Within SevenNet-l3i5+D3(BJ) (machine-learned potential), orthorhombic Cs$_2$AgAuCl$_2$F$_4$ (space group Fmmm) is found to have a conventional cell volume (Z = 4) of 947.1 Å³. monoclinic V$_5$Se$_4$S$_4$ (space group C2/m) was studied in r²SCAN+rVV10, where its unit-cell volume equals 478.4 Å³ and its number of atoms in the cell equals 26. Within DFT-PBE, cubic copper sulfide (Cu$_2$S) (space group F-43m) is found to have a cell volume of 179.1 Å³ and a number of formula units Z of 4. Within DFT (LDA), orthorhombic ordered Sn$_{0.5}$Ge$_{0.5}$O$_2$ (space group Cmmm) is found to have a volume of the unit cell of 124.5 Å³, a number of atoms in the cell of 12 and a volume per atom of 10.37 Å³.